DFT results

| Formula | Space group | Method | r2SCAN+U Reuss bulk modulus B_R at 300 K [GPa] |
|---|---|---|---|
| terbium nickel manganese oxide (Tb₂NiMnO₆) | P2₁/c | r2SCAN+U, Reuss's bound at 300 K | 187.5 |